VASP (PBE-D3) gives AFI-SiO<sub>2</sub> (355 K, 1 bar) (10% SF<sub>6</sub>, balance N<sub>2</sub>) a separation factor of 251.
VASP (PBE-D3) predicts that AlPO<sub>4</sub> with the CAN topology at 350 K and 5 bar (10% SF<sub>6</sub>, balance N<sub>2</sub>) has a separation factor of 188.